Calculated properties

crystal	space group	case	method	remark	defect formation energy [eV]
cubic Fe4 Hf1 Mg1	F-43m, no. 216	neutral hafnium-on-magnesium antisite (Hf_Mg), 24-atom cell, from the pure elements	r²SCAN	doubtful	-1.43
monoclinic F1 H11 Sc4	Cm, no. 8	neutral oxygen interstitial (O_i), 32-atom cell, from the pure elements	PBEsol	-	-2.99
cubic V4 W1 Zr1	F-43m, no. 216	neutral tungsten monovacancy (v_W), 24-atom cell, from the pure elements	PET-OMAD-S (machine-learned potential)	-	3.93
monoclinic Mg3 O6 Sn2 Zn1	Pm, no. 6	neutral tin monovacancy (V_Sn) (site 1 of 2), 24-atom cell, from the pure elements	vdW-DF2	doubtful: it includes the strain energy of another functional's geometry	1.49
trigonal In1 S6 Ti3	P-3m1, no. 164	neutral titanium monovacancy (V_Ti) (site 2 of 2), 30-atom cell, from the pure elements	r²SCAN	doubtful: it includes the strain energy of another functional's geometry	3.47
monoclinic Ge2 S2 Te1	Cc, no. 9	neutral sulfur monovacancy (V_S) (2-fold site), 30-atom cell, from the pure elements	r2SCAN+D3(BJ)-ATM+SOC	doubtful: it includes the strain energy of another functional's geometry	1.39
orthorhombic Cu5 Pt6 W1	Cmmm, no. 65	neutral tungsten monovacancy (V_W), W-rich	r²SCAN	-	1.14
Ba3Ti2InO9	P-3m1	neutral O vacancy (next to 1 In and 1 Ti), 30-atom cell, from the pure elements	PBEsol	-	0.22
rhombohedral Al7 In6	R-3m, no. 166	neutral aluminum monovacancy (V_Al) (6-fold site), 26-atom cell, Al-rich	PBEsol	doubtful	0.59
tetragonal Al17 As4 Li17 S20 Se8	P-42m, no. 111	neutral aluminum monovacancy (V_Al), Al-rich	r²SCAN	-	4.78
Mo2SSe2Te	R3m	neutral Te vacancy, 24-atom cell, from the pure elements	LDA	doubtful: it includes the strain energy of another functional's geometry	2.32
rhombohedral Hf2 Te6 Ti1	R-3, no. 148	neutral tellurium-on-titanium antisite (Te_Ti), 36-atom cell, from the pure elements	r2SCAN+D3(BJ)	-	3.19
monoclinic Ba2 O4 Ti1	P21/c, no. 14	neutral oxygen monovacancy (V_O), site 4e at 0.28 0.01 0.57, O-rich	r²SCAN	-	6.31
Hf2PtS6	P-3m1	neutral Pt vacancy, 36-atom cell, from the pure elements	PBEsol	doubtful: it includes the strain energy of another functional's geometry	4.02
NbWV2S8	Pmm2	neutral S vacancy (next to 1 V and 2 W), 24-atom cell, from the pure elements	vdW-DF-cx	doubtful: it includes the strain energy of another functional's geometry	3.85
rhombohedral Ca1 S1 Se1 Sr1	R3m, no. 160	neutral strontium monovacancy (V_Sr), 28-atom cell, from the pure elements	LDA	doubtful: it includes the strain energy of another functional's geometry	7.18
monoclinic Si13 Sn3	Cm, no. 8	neutral lithium interstitial (Li_i), 32-atom cell, Si-rich	optB88-vdW	doubtful: it includes the strain energy of another functional's geometry	0.52
trigonal Mo3 Se2 Te6 Ti1	P3m1, no. 156	neutral molybdenum monovacancy (V_Mo) (site 3 of 3), 36-atom cell, from the pure elements	PET-OMAD-S (machine-learned potential)	doubtful: it includes the strain energy of another functional's geometry	2.86
orthorhombic Hf2 N2 Ti1 Zr1	Amm2, no. 38	neutral hafnium monovacancy (V_Hf), 24-atom cell, from the pure elements	SevenNet-l3i5 (machine-learned potential)	-	2.54
tetragonal Al2 Y3	P4/mbm, no. 127	neutral yttrium monovacancy (V_Y) (6-fold site), 30-atom cell, Y-rich	r²SCAN	-	3.38
monoclinic Ge6 Si9 Sn1	Pm, no. 6	neutral lithium interstitial (Li_i), 32-atom cell, from the pure elements	r²SCAN	-	0.22
orthorhombic Co1 Li2 O4 Si1	Pmn21, no. 31	neutral oxygen monovacancy (V_O), O-rich	r2SCAN+U	-	5.89
orthorhombic Mn1 Si2 Zr1	Immm, no. 71	neutral zirconium monovacancy (V_Zr), site 4i at 0 0 0.14, Zr-rich	r²SCAN	-	4.01
SnGe2SiSe8	P-4	neutral Si vacancy, 48-atom cell, from the pure elements	PBEsol	-	3.20
TiAuIn2	P4/mmm	neutral Au vacancy, 32-atom cell, from the pure elements	MACE-MPA-0 (machine-learned potential)	-	1.00
L11 PdAg	R-3m	neutral Ag vacancy, 32-atom cell, Pd-rich	r2SCAN+D3(BJ)-ATM+SOC	doubtful: it includes the strain energy of another functional's geometry	1.21
monoclinic Co2 Fe5 Ni1	Pm, no. 6	neutral nickel-on-iron antisite (Ni_Fe) (next to 1 Co, 5 Fe and 2 Ni), 32-atom cell, from the pure elements	HSE06	doubtful: it includes the strain energy of another functional's geometry	-0.24
cubic Mo2 Nb1 Ti1	Fm-3m, no. 225	neutral molybdenum-on-niobium antisite (Mo_Nb), 32-atom cell, from the pure elements	PET-MAD-S 1.6 (machine-learned potential)	-	-0.28
tetragonal Fe1 Pd1 Pt6	P4/mmm, no. 123	neutral palladium-on-iron antisite (Pd_Fe), 32-atom cell, from the pure elements	BEEF-vdW	doubtful: it includes the strain energy of another functional's geometry	1.00
cubic Ag8 Ca3	Im-3m, no. 229	neutral silver monovacancy (V_Ag), site 24h at 0 0.34 0.34, Ag-rich	r²SCAN	-	0.77
Ti2V3Fe	R-3m	neutral Ti vacancy, 24-atom cell, from the pure elements	HSE06	doubtful: it includes the strain energy of another functional's geometry	5.23
triclinic Au1 Ba2 N2	P-1, no. 2	neutral barium monovacancy (V_Ba), 30-atom cell, from the pure elements	r2SCAN+D3(BJ)-ATM	-	3.04